Ti4Al2CN (P-3m1) was studied in DFT-r2SCAN, where its total magnetic moment equals 0.00 μB/formula unit.
Within DFT-r2SCAN, L12 Ni3Cu is found to have a total magnetic moment of 1.71 μB/formula unit.
Within DFT-r2SCAN, Fe4Ni15Sn (P4/m) is found to have a total magnetic moment of 22.38 μB/formula unit.
orthorhombic Nb1 Ni1 P1 (Pnma, #62) was studied in DFT-PBE, where its total magnetic moment equals 0.00 μB/formula unit.
Within DFT-r2SCAN, orthorhombic Ag2 Ge1 K2 S4 (Fddd, #70) is found to have a total magnetic moment of 0.00 μB/formula unit.
Within r2SCANh, rhombohedral Cl1 Mn1 (R-3m, #166) is found to have a total magnetic moment of 0.00 μB/formula unit.
Within DFT-r2SCAN, tetragonal Al8 Hf2 Mg1 Zn1 (I-4m2, #119) is found to have a total magnetic moment of 0.00 μB/formula unit.
Within PBEsol+SOC, Co2In (P63/mmc) (remark: another spin order may be lower) is found to have a total magnetic moment of 2.56 μB/formula unit.